Computed values

## C12H12N2O4 (space group Cc)
r2SCAN+rVV10 results
electron effective mass: 31.00 m_0

## GaRh5Y6 (space group No. 71)
r²SCAN results
real part ε1 of the complex permittivity for 633 nm light: -4.8
imaginary permittivity ε″ at 633 nm: 8.5

## Ag6GeO8S (space group No. 141)
r²SCAN results
ωp: 0.24 eV
square root of the mean-square Fermi velocity: 1.38 ×10⁵ m/s
min. plasma freq.: 0.24 eV
maximum Drude plasma frequency: 0.25 eV

## SrBi2Ta2O9(100) on top of IrP3(100)
r2SCAN+rVV10 with HSE06 band edges results
valence band discontinuity ΔEv (positive if higher in SrBi2Ta2O9): -3.33 eV
conduction band discontinuity ΔEc (positive if higher in SrBi2Ta2O9): -0.288 eV

## Fe3TaTi2 (space group No. 123)
r²SCAN results
colour parameter L*: 79
a* value: 1
color parameter b*: 1
chroma C*: 1

## β-Y2NCl3 (space group C2/m), +1.2% uniaxial strain along [010]
HSE06 results
calculated Eg: 3.1 eV

## AuTeI (space group P21/c), on the r2SCAN+rVV10 structure
TASK results
calculated smallest direct gap: 1.35 eV
experimental value: optical gap = 0.9 eV (approximate value, spectral reflectance)

## AmLi7O6 (space group No. 146)
r²SCAN results
total magnetic moment per atom: 0.3 μB per atom

## amorphous Si0.46C0.54 (2.310 g/cc)
r2SCAN+rVV10 results
remark: a learned potential made the glass
calculated pressure: -9.9 GPa

## Rb2Hg2ZnSnSb4 (space group P21212)
HSE06 results
total magnetic moment per atom: 0.0 μB per atom

## C5H8N4O6 (space group No. 2)
r2SCAN+rVV10 results
electron effective mass: 3.70 m_0

## C8H8Cu2N8 (space group No. 14), O_{N}, at (0.06, 0.2, 0.72) on a 4e lattice site
r2SCAN+rVV10 with HSE06 band edges results
(1+/0) thermodynamic transition level above the valence band edge: 2.39 eV
(1+/0) thermodynamic transition level below the conduction band edge: 1.70 eV
(0/1-) thermodynamic transition level above the valence band edge: 3.90 eV
(0/1-) thermodynamic transition level below the conduction band edge: 0.19 eV

## GdAs (space group Fm-3m)
HSE06 results
calculated Eg: 0.0 eV

## TaPt2S3Se3 (space group P3m1), neutral Pt vacancy (site 2 of 2), 36-atom cell
r2SCAN+D3(BJ) results
average displacement of first-nearest-neighbor atoms away from the defect site: -0.165 Å
greatest distance moved by any host atom: 0.910 Å

## CuPd(110) on WO3(010) (monoclinic tungsten trioxide structure)
r2SCAN+rVV10 with HSE06 band edges results
Schottky barrier height for electrons: 0.10 eV

## CGaY2 (space group No. 166)
LDA results
average volume per atom: 20 A^3/atom

## barium hexafluoronickelate(IV) (space group No. 166), biaxially strained by +4.5% in the (0001) plane
LDA results
average volume per atom: 13 A^3/atom

## CGeMn3 (space group No. 221)
r²SCAN results
shear modulus: 62 GPa
modulus of elasticity in tension: 154 GPa

## MgSe2Zn (space group No. 8), electron carriers
HSE06+SOC results
absolute Seebeck coefficient S(T = 600 K) at doping level N = 1e+18 cm⁻³: -361 uV/K
absolute Seebeck coefficient S(T = 600 K) at doping level N = 1e+19 cm⁻³: -176 uV/K
absolute Seebeck coefficient S(T = 600 K) at doping level N = 1e+20 cm⁻³: -53 uV/K

## As7CGeIn7S32 (space group No. 1)
HSE06 results
calculated Eg: 2.5 eV

## AgO2Sr (space group No. 12), at T = 300 K
r²SCAN results
frequency ω at which the normalized cumulative κL of 100 nm grains reaches 50%: 78 cm-1
frequency ω at which the normalized cumulative κL of 100 nm grains reaches 90%: 285 cm-1

## CaLa2Te4 (space group No. 122)
r²SCAN results
bulk modulus B0: 45 GPa

## Ca2(C2O4)Cl2·2H2O (space group C2/m), at 300 K
r²SCAN results
Λ_median of heat-carrying phonons: 18 nm
median vg of heat-carrying phonons: 3.2 km s⁻¹
median phonon lifetime (heat-carrying modes): 4.7 ps

## Cd8S3Se5 (space group No. 156), Va_{Cd}^× (site 5 of 8), 48-atom simulation cell
r²SCAN results
remark: doubtful: the moment doesn't fit the electron count, so bands are partly filled on this k-mesh
net spin magnetisation per cell: 1.554 μB
largest local spin magnetic moment μ_spin: 0.253 μB